Within r²SCAN, AlC2Zr3 MAX phase is found to have a D(EF) of 0.26 per eV per atom.
Within HSE06, the (11-20) facet of magnesium mercury telluride MgHgTe2 (#156) (9.2 Å film) is found to have an E_vac − E_CBM of 3.75 eV.